Simulation summary

We ran r2SCAN + SOC on tetragonal diruthenium trisilicide (remark: The undoped crystal's own electrons and holes change the coefficient by 10 μV/K or more up to 10¹⁸ per cm³ at 600 K and up to 10¹⁹ at 900 K, and the second set's often at heavier doping and lower temperature too. Those values hang on the gap, and on giving electrons and holes the same relaxation time. HSE06 gives these bands a gap of 0.87 eV) and found that its undoped Seebeck coefficient with scattering by density of states (300 K) is 838 μV/K, its undoped Seebeck coefficient with scattering by density of states (600 K) is 439 μV/K and its undoped Seebeck coefficient with scattering by density of states (900 K) is 288 μV/K. We ran r2SCAN+rVV10 on C28H16Br4N4 in P-1 and found that its formation energy is 0.12 eV/atom. We ran r2SCAN + SOC on PdSe2O5 in C2/c (remark: The undoped crystal's own electrons and holes change the coefficient by 10 μV/K or more up to 10¹⁸ per cm³ at 900 K, and the second set's often at heavier doping and lower temperature too. Those values hang on the gap, and on giving electrons and holes the same relaxation time. r2SCAN usually makes a gap too narrow. HSE06 gives these bands a gap of 2.84 eV) and found that its undoped Seebeck coefficient (best conducting, 600 K) is 249 μV/K, its undoped Seebeck coefficient (best conducting, 900 K) is 134 μV/K, its undoped Seebeck coefficient (second, 600 K) is -981 μV/K, its undoped Seebeck coefficient (second, 900 K) is -696 μV/K, its undoped Seebeck coefficient (third, 600 K) is -748 μV/K and its undoped Seebeck coefficient (third, 900 K) is -622 μV/K. When platinum tin antimonide (Pt2SnSb) in Pmma is calculated with DFT-r2SCAN, the elastic constant (C11) is 265 GPa, the elastic constant (C12) is 96.0 GPa, the elastic constant (C13) is 97.4 GPa, the elastic constant (C22) is 185 GPa, the elastic constant (C23) is 126 GPa and the elastic constant (C33) is 186 GPa. We ran DFT-r2SCAN on ScOs2 in P63/mmc and found that its electrons per atom (filled shells, Sc 3d) is 1.8, its band centre from the Fermi level (filled shells, Sc 3d) is -2.39 eV, its electrons per atom (filled shells, Os 5d) is 6.9 and its band centre from the Fermi level (filled shells, Os 5d) is -3.37 eV. When PuMnBe2H8 in P-31m is calculated with DFT-r2SCAN, the mean electron effective mass is 17.00 m_e. When BaAgAuSnSe4 in C2 is calculated with r2SCAN+rVV10, the nearest neighbours (Au–Se) is 2.46 Å, the nearest neighbours (Sn–Se) is 2.53 Å, the nearest neighbours (Ag–Se) is 2.56 Å and the nearest neighbours (Ba–Se) is 3.38 Å. We ran r2SCAN+rVV10 on SnCdAg2Te3S in Cm (T/K = 300) and found that its frequency below which heat is carried in 100 nm grains (50%) is 27 cm-1 and its frequency below which heat is carried in 100 nm grains (90%) is 75 cm-1. We ran DFT-r2SCAN on Ag3F4 in P63/m and found that its states at the Fermi level is 0.31 per eV per atom. We ran DFT-r2SCAN on CuAu-ordered InGaP2 in P-4m2 and found that its strongest infrared line is 320 cm-1, its strongest infrared line's intensity is 827 km/mol, its total infrared intensity is 1470 km/mol and its highest polar longitudinal frequency is 368 cm-1. Experiment gives Ga0.5In0.5P (R3m) a zone-centre LO phonon of 360 cm⁻¹ (film, InP-like LO mode, spontaneously ordered alloy, approximate, Raman scattering). We ran r2SCAN+rVV10 on the (110) surface of indium gallium antimonide (InGa3Sb4) in P-43m (Ga2Sb2 termination above InGaSb2 and, on the other side, InGaSb2 termination above Ga2Sb2) and found that its mean surface energy is 0.63 J/m² and its mean tensile surface stress averaged over directions is 0.5 N/m. We ran r2SCAN+rVV10 shifted to the HSE06 gap on rubidium lithium yttrium bromide (RbLi2YBr6) in R3 and found that its refractive index at long wavelengths is 1.79, its electronic permittivity is 3.21, its refractive index at 589 nm is 1.83, its birefringence at long wavelengths is 0.003, its birefringence at 589 nm is 0.003 and its Abbe number is 32. We ran r2SCAN+U on Li2NiPO4F in Pnma and found that its energy above hull is 0.0 meV/atom and its density is 3.49 g/cm³. We ran DFT-r2SCAN on nickel iron selenide (NiFeSe4) in P21/c and found that its rms displacement along one axis at 0 K (Ni) is 0.043 Å, its rms displacement along one axis at 0 K (Fe) is 0.037 Å and its rms displacement along one axis at 0 K (Se) is 0.037 Å. We ran DFT-r2SCAN on the interface between Mo2N and β-Ga2O3 (010) and found that its interface energy is 0.87 J/m². We ran DFT-r2SCAN on Sr2Ga3 intermetallic in Fdd2 and found that its mean Bader charge (Sr) is 1.29 e and its mean Bader charge (Ga) is -0.86 e.